Simulation summary

Crystal	Space group	Method	Result
CuRuTi$_2$	P4/mmm, no. 123	MACE-MPA-0 (machine-learned potential)	conventional cell volume (Z = 1) 57.74 Å³
Ta2V2AlSn	C2/m	r²SCAN+D3(BJ)	conventional cell volume 193.2 Å³; number of atoms in the cell 12; volume per atom 16.10 Å³
face-centered cubic Pd	-	r²SCAN	conventional cell volume (4 atoms) 59.73 Å³
Pd$_4$Se$_4$Te$_6$Ti	P3m1, no. 156	rev-vdW-DF2	conventional cell volume 349.8 Å³; number of formula units Z 1
MnP-type PtSi	-	HSE06+D3	conventional cell volume 114.8 Å³; number of formula units Z 4; volume per atom 14.35 Å³
La4PdO8	Cmmm	CHGNet 0.3.0+D3(BJ) (machine-learned potential)	conventional cell volume 364.8 Å³; number of atoms in the cell 26
CuGa$_2$Ti	P4/mmm, no. 123	LDA	conventional cell volume 54.39 Å³; number of atoms in the cell 4
zinc-blende BiGa	-	r²SCAN	conventional cell volume (8 atoms) 256.5 Å³; volume per atom 32.06 Å³
LiGa	Fd-3m	r²SCAN+rVV10	conventional cell volume 232.5 Å³; number of formula units Z 8
Zn2SO	P3m1	MACE-MPA-0 (machine-learned potential)	conventional cell volume (Z = 1) 63.76 Å³; volume per atom 15.94 Å³
La$_2$O$_6$S	C2/c, no. 15	r²SCAN+D3	conventional cell volume 490.3 Å³; number of formula units Z 4
CdSbScTe	P4/mmm, no. 123	r²SCAN+rVV10	conventional cell volume (4 atoms) 106.5 Å³; volume per atom 26.62 Å³